- hexagonal InGaO3 (P63/mmc): r2SCAN non-SOC r2SCAN band gap 2.22 eV; vs experimental value: InGaO3 (β-Ga2O3 type, C2/m): band gap = 3.3 eV (approximate)